wurtz-stannite Cu2ZnSiS4, Si_Zn defect; r²SCAN with HSE06 band edges; transition level above valence band (-1/-2) 2.29 eV; transition level below conduction band (-1/-2) 0.38 eV
BaAuSF in Cmme, orthorhombic, H_i defect; r²SCAN with HSE06 band edges; transition level above valence band (+1/0) 1.36 eV; transition level below conduction band (+1/0) 0.99 eV; transition level above valence band (0/-1) 1.40 eV; transition level below conduction band (0/-1) 0.96 eV
pyrite-type PtP2 in Pa-3, cubic, Se_P defect; r²SCAN with HSE06 band edges (remark: further charges may be stable); transition level above valence band (+1/0) 1.55 eV; transition level below conduction band (+1/0) 0.13 eV
c-Si, B_Si-Mn_i associate; DFT-r2SCAN; transition level above valence band (+1/0) 0.37 eV
zircon-type HfSiO4, Si_Hf-H_i associate; DFT-HSE06 (remark: some electrons of Si_Hf–H_i(-3) may be the host's own); transition level above valence band (-1/-3) 6.70 eV; transition level below conduction band (-1/-3) 0.54 eV
Li4GeO4 in Cmcm, orthorhombic, Ge_i defect; DFT-HSE06; transition level above valence band (+2/0) 3.79 eV; transition level below conduction band (+2/0) 2.41 eV
ZnGa2Se4 in P-42m, tetragonal, Li_Zn defect; DFT-HSE06 (remark: further charges may be stable); transition level above valence band (0/-1) 0.41 eV; transition level below conduction band (0/-1) 1.77 eV
CuAuIn2S4 in Fmm2, orthorhombic, F_S defect, site 8d at 0.22 0 0.86; r²SCAN with HSE06 band edges; transition level above valence band (+1/-1) 1.53 eV; transition level below conduction band (+1/-1) 0.22 eV
Sr3WO6 in R-3, rhombohedral, Nd_Sr defect; r²SCAN with HSE06 band edges (remark: further charges may be stable; 4f levels left out); transition level above valence band (+1/0) 3.75 eV; transition level below conduction band (+1/0) 0.99 eV
ZnTe in F-43m, Te on Zn's site; r²SCAN+rVV10 with HSE06 band edges; transition level above valence band (-1/-2) 1.48 eV; transition level below conduction band (-1/-2) 0.84 eV
K2NiF4-type Rb2CdCl4, Tm_Cd defect; DD-RSH-CAM (remark: further charges may be stable; 4f levels left out); transition level above valence band (+1/0) 6.11 eV; transition level below conduction band (+1/0) 0.87 eV
4H-SnS2, Al_Sn defect; DD-RSH-CAM (remark: further charges may be stable); transition level above valence band (+1/-1) 0.89 eV; transition level below conduction band (+1/-1) 1.64 eV
ZnSiAsP in Cc, monoclinic, O_P defect; r²SCAN with HSE06 band edges; transition level above valence band (+1/-1) 1.17 eV; transition level below conduction band (+1/-1) 0.64 eV
BaLaAgSe2S in Cmcm, orthorhombic, F_Se defect; DD-RSH-CAM; transition level above valence band (+1/0) 2.56 eV; transition level below conduction band (+1/0) 0.05 eV; transition level above valence band (0/-1) 2.58 eV; transition level below conduction band (0/-1) 0.03 eV
Ba3AlF9 in Pnma, orthorhombic, Y_Ba defect, site 4c at 0.17 0.25 0.54; r²SCAN with HSE06 band edges (remark: further charges may be stable); transition level above valence band (+1/-1) 8.03 eV; transition level below conduction band (+1/-1) 0.92 eV; transition level above valence band (-1/-2) 8.38 eV; transition level below conduction band (-1/-2) 0.57 eV; transition level above valence band (-2/-3) 8.70 eV
Ni2Sc2O7 in Fd-3m, cubic, F_O defect, site 48f at 0.34 0.12 0.12; DFT-HSE06 (remark: further charges may be stable); transition level above valence band (+1/0) 1.24 eV; transition level below conduction band (+1/0) 0.77 eV
monoclinic BiGaIr2S6 in #11, Ir-on-Bi antisite; r²SCAN with HSE06 band edges (remark: further charges may be stable); transition level above valence band (0/-2) 1.26 eV; transition level below conduction band (0/-2) 0.39 eV
molybdenite (MoS2) in P63/mmc, hexagonal, P_S-Ti_Mo associate; DFT-r2SCAN; transition level above valence band (-1/-2) 0.47 eV
LaAs2 in P21/c, monoclinic, V_As defect, site 4e at 0.46 0.15 0.67; r²SCAN+rVV10 with HSE06 band edges (remark: further charges may be stable); transition level above valence band (+1/0) 0.39 eV; transition level below conduction band (+1/0) 0.01 eV
YAlTeO6 in P-31c, trigonal, V_Al defect; DFT-HSE06; transition level above valence band (-1/-3) 2.30 eV; transition level below conduction band (-1/-3) 3.34 eV
delafossite CuGaO2, Ga_Cu defect; r²SCAN with HSE06 band edges (remark: further charges may be stable); transition level above valence band (+2/+1) 0.61 eV; transition level below conduction band (+2/+1) 1.84 eV; transition level above valence band (+1/0) 1.31 eV; transition level below conduction band (+1/0) 1.14 eV
monoclinic HfO2 in P21/c, N on O's site next to a vacancy of O; PBE0 (remark: the host may rearrange around N_O–v_O(+5)); transition level above valence band (+5/+4) 1.38 eV
Sb4(P2Se6)3 in P21/c, monoclinic, H_i defect; DFT-HSE06; transition level above valence band (+1/-1) 1.33 eV; transition level below conduction band (+1/-1) 0.74 eV
Sr6SeS5 in C2/m, monoclinic, H_i defect; r²SCAN+rVV10 with HSE06 band edges; transition level above valence band (+1/-1) 2.05 eV; transition level below conduction band (+1/-1) 1.31 eV